First-principles data

| Crystal | Symmetry | Case | Theory | Remark | Result |
|---|---|---|---|---|---|
| AgCoF4 | Cmmm | - | r²SCAN | not the ground state; doubtful | hole mass (harmonic mean over directions) 2.157 m_e |
| Hf2GeSiO8 | I-4 | +1.5% biaxial strain in the (001) plane, other dimensions held | SCAN | doubtful | hole mass (harmonic mean over directions) 1.534 m_e |
| ordered NaSbSe₀.₅S₁.₅ | R3̄m, #166 | - | r²SCAN | doubtful | hole mass (harmonic mean over directions) 1.029 m_e |
| Ba₃ZrTi₂O₉ | Pmm2, #25 | +3% biaxial strain in the (010) plane | PBEsol | doubtful | hole mass (harmonic mean over directions) 1.385 m_e |
| theta-Al2O3 | C2/m | +1.12% shear strain between [100] and [010] | mBEEF | - | hole mass (harmonic mean over directions) 4.428 m_e; energy relative to the unstrained cell 0.511 meV/atom; shear stress 1.533 GPa |
| Ba₃V₂O₈ | C2/m, #12 | - | PBEsol | doubtful: two programs disagree under PBEsol | hole mass (harmonic mean over directions) 2.186 m_e |
| ordered Rb₀.₅Na₀.₅AgTe | P3̄m1, #164 | - | r²SCAN | - | hole mass (harmonic mean over directions) 0.197 m_e |
| ordered Rb₀.₅K₀.₅SbS₂ | C2, #5 | - | TASK | - | hole mass (harmonic mean over directions) 1.431 m_e |
| CaHOAt | C2/m, #12 | - | PBEsol | - | hole mass (harmonic mean over directions) 0.663 m_e; shear modulus (Hill average) 9.64 GPa; Young's modulus (Hill average) 25.94 GPa; Poisson's ratio (Hill average) 0.345; longitudinal speed of sound in a polycrystal 2.813 km/s |
| K₂BaCdBiSb | I2₁2₁2₁, #24 | - | HSE06 | doubtful | hole mass (harmonic mean over directions) 1.562 m_e |
| BiTaO₄ | P2/c, #13 | on the lattice of InTaO4 | PBEsol | - | hole mass (harmonic mean over directions) 1.009 m_e; shear modulus (Hill average) 32.72 GPa; Young's modulus (Hill average) 88.18 GPa; Poisson's ratio (Hill average) 0.347; longitudinal speed of sound in a polycrystal 3.673 km/s |
| ScGa3InN5 | Imm2 | - | PBEsol | - | hole mass (harmonic mean over directions) 0.503 m_e; highest zone-centre vibration of the computed cell 641.9 cm⁻¹ |
| MgPb3Sn2Te6 | C2/m | - | PBEsol | - | hole mass (harmonic mean over directions) 0.129 m_e; shear modulus (Hill average) 26.61 GPa; Young's modulus (Hill average) 66.95 GPa; Poisson's ratio (Hill average) 0.258; longitudinal speed of sound in a polycrystal 3.350 km/s |
| CsZn₂BO₃Cl₂ | R32, #155 | - | PBEsol | - | hole mass (harmonic mean over directions) 1.992 m_e; shear modulus (Hill average) 13.77 GPa; Young's modulus (Hill average) 36.56 GPa; elastic constant C11 90.19 GPa; elastic constant C12 38.15 GPa |
| Li₂GeTe₃ | Cc, #9 | - | PBEsol | - | hole mass (harmonic mean over directions) 0.705 m_e; energy relative to the Imm2 order -21.61 meV/atom |
| ordered YAgSe₀.₇₅S₀.₂₅Te | Pm, #6 | - | r²SCAN | - | hole mass (harmonic mean over directions) 0.843 m_e |